Calculated properties

Compound & Space group & Case & Method & Result \\
\hline
AgInP2Se6 & P-31c & - & r2SCAN+rVV10 shifted to the HSE06 gap & refractive index at 589 nm (across c) 3.35; refractive index at 589 nm (along c) 2.83 \\
Lu8Nb8O31 & P1 & - & DD-RSH-CAM with spin-orbit coupling & calculated band gap 2.63 eV \\
MgPd2In & Fm-3m & - & r²SCAN & elastic constant (C11) 141 GPa; elastic constant (C12) 114 GPa; elastic constant (C44) 67.9 GPa \\
Y3Zn2Si3 & Cmcm & - & r²SCAN & unscreened plasma energy of free electrons 2.76 eV; least unscreened plasma energy over polarisations 2.42 eV; lowest plasmon 14.94 eV; sunlight absorbed by an opaque piece 50 %; daylight through a 10 nm film 27 %; width of hyperbolic range 0.00 eV \\
Cs2Ag2PaSe4 & C2/m & - & r2SCAN+rVV10 & energy above hull 0.0 meV/atom; cohesive energy 4.05 eV/atom; density 6.34 g/cm³; formation energy with spin-orbit coupling -1.206 eV/atom \\
Ni6CuGa3 & P21/m & - & r²SCAN & volume 11.4 Å³ per atom \\
Y4InAsTe2 & P2/m & - & r2SCAN+rVV10 & mean interband ε2 from 800 to 2500 nm 19 \\
CaSc2Te4 & P2/m & electrons & HSE06 + spin-orbit coupling & highest power factor over relaxation time (300 K) 7.8 ×10¹⁰ W/(m K² s); highest power factor over relaxation time (600 K) 26 ×10¹⁰ W/(m K² s); highest power factor over relaxation time (900 K) 48 ×10¹⁰ W/(m K² s) \\
Y8CAs3Te3 & R-3m & - & r2SCAN+rVV10 & calculated band gap 0.00 eV \\
ZrPd4Pt3 & Immm & - & r²SCAN & shear modulus 77.0 GPa; Young's modulus 205 GPa; Poisson ratio 0.33; density 14.6 g/cm³; hydrostatic bulk modulus 206 GPa; universal anisotropy index 0.58 \\
trigonal silica(10-10)/orthorhombic BaPdS2(110) junction & - & - & r2SCAN+rVV10 with HSE06 band edges & valence offset (film less substrate) -3.93 eV; conduction offset (film less substrate) 2.73 eV \\
Ba2PdGa3Ge4 & P-4m2 & - & r²SCAN & colour CIELAB (L*) 78; colour CIELAB (a*) 5; colour CIELAB (b*) 2; colour CIELAB (C*) 5 \\